Q: What does r²SCAN+rVV10 with HSE06 band edges give for fcc Ag (111) on top of orthorhombic Ca$_3$VN$_3$ (001), lattice match 2 (remark: this method failed a lab check: a barrier's change between two metals on one substrate)?
A: The Schottky barrier to the conduction band is 0.659 eV and the Schottky barrier to the valence band is 1.25 eV.

Task: estimate the r²SCAN with HSE06 band edges result for Ti$_5$Si$_3$ on Si (100), with segregated W (remark: this method failed a lab check: a barrier's change on adding atoms).
Answer: Schottky barrier to the conduction band 0.279 eV and Schottky barrier to the valence band 0.840 eV

Q: What does r²SCAN+rVV10 with HSE06 band edges give for hexagonal Zr (10$\bar{1}$0) on top of ε-ZnO$_2$H$_2$ (101) (remark: this method failed a lab check: a barrier's change between two metals on one substrate)?
A: The Schottky barrier to the conduction band is 0.464 eV and the Schottky barrier to the valence band is 4.46 eV.

Task: estimate the r²SCAN with HSE06 band edges result for Mg on AlSb (110) (remark: this method failed a lab check: a barrier's change between two contacts on one III–V crystal; this method failed a lab check: a barrier's change between two nitrides or other such compounds on Si or Ge).
Answer: Schottky barrier to the conduction band 0.82 eV and Schottky barrier to the valence band 0.75 eV

Task: estimate the r²SCAN+rVV10 with HSE06 band edges result for Sb (0001)/MoSSe monolayer (Se side down) (remark: this method failed a lab check: a barrier's change between two contacts, against spectra).
Answer: Schottky barrier to the conduction band 0.525 eV and Schottky barrier to the valence band 1.422 eV

Q: What does r²SCAN+rVV10 with HSE06 band edges give for I4/mmm Mn2Au(001) on F-43m SiGe(110) (remark: this method failed a lab check: a barrier's change between two metals on one substrate)?
A: The Schottky barrier to the conduction band is 0.64 eV and the Schottky barrier to the valence band is 0.37 eV.

Task: estimate the r²SCAN+rVV10 with HSE06 band edges result for monolayer MoSSe (Se side down) on TiN(110) (remark: this method failed a lab check: a barrier's change between two contacts, against spectra).
Answer: Schottky barrier to the conduction band 0.494 eV and Schottky barrier to the valence band 1.453 eV

Task: estimate the r²SCAN+rVV10 with HSE06 band edges result for hexagonal Cr$_2$AlC (0001) on top of β-In$_2$S$_3$ (001) (remark: this method failed a lab check: a barrier's change between two metals on one substrate).
Answer: Schottky barrier to the conduction band 0.318 eV and Schottky barrier to the valence band 1.61 eV

Task: estimate the r²SCAN+rVV10 with HSE06 band edges result for β′-NbRu (111) on top of rhombohedral SrCN$_2$ (01$\bar{1}$2) (remark: this method failed a lab check: a barrier's change between two metals on one substrate).
Answer: Schottky barrier to the conduction band 1.22 eV and Schottky barrier to the valence band 3.18 eV

Task: estimate the r²SCAN with HSE06 band edges result for Zr$_3$Cu$_4$Si$_2$ on GaN (0001) (remark: this method failed its lab check).
Answer: Schottky barrier to the conduction band 0.39 eV and Schottky barrier to the valence band 2.76 eV

Q: What does r²SCAN+rVV10 with HSE06 band edges give for tetragonal TaO$_2$ (100) on top of hexagonal GaN (11$\bar{2}$0) (remark: this method failed a lab check: a barrier's change between two metals on one substrate)?
A: The Schottky barrier to the conduction band is 0.323 eV and the Schottky barrier to the valence band is 2.88 eV.

Q: What does r²SCAN+rVV10 with HSE06 band edges give for marcasite-type NiSb$_2$ (110) on top of tetragonal AlGaAs$_2$ (112) [zincblende (110)] (remark: this method failed a lab check: a barrier's change between two metals on one substrate)?
A: The Schottky barrier to the conduction band is 1.04 eV and the Schottky barrier to the valence band is 0.705 eV.

Task: estimate the r²SCAN with hybrid band edges result for the 4H-SiC/amorphous Ti$_{0.8}$Si$_{0.2}$O$_{1.71}$N$_{0.19}$ interface (remark: a learned potential made the glass; this method failed a lab check: barrier for electrons).
Answer: conduction-band offset ΔE$_c$ (Ti$_{0.8}$Si$_{0.2}$O$_{1.71}$N$_{0.19}$ minus 4H-SiC) -0.226 eV

Q: What does r²SCAN with HSE06 band edges give for LaCu$_2$ on GaN (10$\bar{1}$0) (remark: this method failed its lab check)?
A: The Schottky barrier to the conduction band is 1.01 eV and the Schottky barrier to the valence band is 2.14 eV.

Task: estimate the HSE06 result for palladium substitution for nickel at the NiSi$_2$(110)/Si(110) interface (1.59×10¹⁴ per cm²) (remark: another sort of site lies lower; an idealized interface; the same calculation in r2SCAN failed its lab check).
Answer: Schottky barrier height for electrons 0.48 eV and hole barrier height 0.67 eV

Task: estimate the r²SCAN with HSE06 band edges result for W on c-BN (110) (remark: this method failed its lab check).
Answer: Schottky barrier to the conduction band 3.18 eV and Schottky barrier to the valence band 2.60 eV

Task: estimate the r²SCAN with HSE06 band edges result for Sc$_5$Si$_3$ on SiGe (100).
Answer: Schottky barrier to the conduction band 0.35 eV and Schottky barrier to the valence band 0.69 eV

Task: estimate the r²SCAN with hybrid band edges result for the MoS$_2$ monolayer/amorphous Zr$_{0.6}$Y$_{0.4}$O$_{1.8}$ interface (remark: a learned potential made the glass; this method failed its lab check).
Answer: conduction-band offset ΔE$_c$ (Zr$_{0.6}$Y$_{0.4}$O$_{1.8}$ minus MoS$_2$) 2.706 eV and valence-band offset ΔE$_v$ (barrier for holes from MoS$_2$ into Zr$_{0.6}$Y$_{0.4}$O$_{1.8}$) 0.896 eV

Q: What does r²SCAN+rVV10 with HSE06 band edges give for tetragonal ZrS (001) on top of rhombohedral SrCN$_2$ (01$\bar{1}$2), lattice match 2 (remark: this method failed a lab check: a barrier's change between two metals on one substrate)?
A: The Schottky barrier to the conduction band is 1.61 eV and the Schottky barrier to the valence band is 2.80 eV.

Task: estimate the r²SCAN+rVV10 with HSE06 band edges result for hexagonal Ru (10$\bar{1}$0) on top of rhombohedral InF$_3$ (10$\bar{1}$4) (remark: this method failed a lab check: a barrier's change between two metals on one substrate).
Answer: Schottky barrier to the conduction band 1.68 eV and Schottky barrier to the valence band 4.75 eV

Task: estimate the r²SCAN+rVV10 with HSE06 band edges result for 1T-TaSe$_2$/WS$_2$ monolayer (remark: this method failed a lab check: a barrier's change between two contacts, against spectra).
Answer: Schottky barrier to the conduction band 1.166 eV and Schottky barrier to the valence band 0.90 eV

Q: What does r²SCAN with HSE06 band edges give for AuSn on GaP (100) (remark: this method failed its lab check)?
A: The Schottky barrier to the conduction band is 1.18 eV and the Schottky barrier to the valence band is 1.05 eV.

Task: estimate the r²SCAN with HSE06 band edges result for Ba on AlP (110) (remark: this method failed a lab check: a barrier's change between two contacts on one III–V crystal; this method failed a lab check: a barrier's change between two nitrides or other such compounds on Si or Ge).
Answer: Schottky barrier to the conduction band 0.428 eV and Schottky barrier to the valence band 1.83 eV

Task: estimate the r²SCAN+rVV10 with HSE06 band edges result for ZrSiSe/SnS monolayer (remark: this method failed a lab check: a barrier's change between two contacts, against spectra).
Answer: Schottky barrier to the conduction band 1.72 eV and Schottky barrier to the valence band 0.413 eV

Q: What does r²SCAN+rVV10 with HSE06 band edges give for cubic PdCu$_3$ (111) on top of hexagonal BeO (10$\bar{1}$0) (remark: this method failed a lab check: a barrier's change between two metals on one substrate)?
A: The Schottky barrier to the conduction band is 5.22 eV and the Schottky barrier to the valence band is 4.38 eV.

Q: What does r²SCAN+rVV10 with HSE06 band edges give for Mo (110)/arsenene monolayer (remark: this method failed a lab check: a barrier's change between two contacts, against spectra)?
A: The Schottky barrier to the conduction band is 0.812 eV and the Schottky barrier to the valence band is 1.29 eV.

Task: estimate the r²SCAN+rVV10 with HSE06 band edges result for V (110) on Hf-terminated SrHfO$_3$ (010).
Answer: Schottky barrier to the conduction band 1.58 eV

Q: What does r²SCAN with HSE06 band edges give for Hf$_5$Si$_3$ on Si (111), with segregated Mo (remark: this method failed its lab check)?
A: The Schottky barrier to the conduction band is 0.36 eV and the Schottky barrier to the valence band is 0.76 eV.

Q: What does r²SCAN+rVV10 with HSE06 band edges give for orthorhombic ZrPtGe (001) on top of hexagonal InN (10$\bar{1}$0) (remark: this method failed a lab check: a barrier's change between two metals on one substrate)?
A: The Schottky barrier to the conduction band is -0.69 eV and the Schottky barrier to the valence band is 1.37 eV.

Task: estimate the r²SCAN with HSE06 band edges result for PtGe on AlGaAs$_2$ (110) (remark: this method failed a lab check: a barrier's change between two contacts on one III–V crystal; this method failed a lab check: a barrier's change between two nitrides or other such compounds on Si or Ge).
Answer: Schottky barrier to the conduction band 1.00 eV and Schottky barrier to the valence band 0.734 eV

Q: What does r²SCAN+rVV10 with HSE06 band edges give for trigonal Ag$_2$F (10$\bar{1}$0) on top of trigonal Si$_3$N$_4$ (10$\bar{1}$0) (remark: this method failed a lab check: a barrier's change between two metals on one substrate)?
A: The Schottky barrier to the conduction band is 4.46 eV and the Schottky barrier to the valence band is 1.69 eV.

Q: What does r²SCAN+rVV10 with HSE06 band edges give for Hf (10$\bar{1}$0)/WSSe monolayer (Se side down) (remark: this method failed a lab check: a barrier's change between two contacts, against spectra)?
A: The Schottky barrier to the conduction band is 0.780 eV and the Schottky barrier to the valence band is 1.15 eV.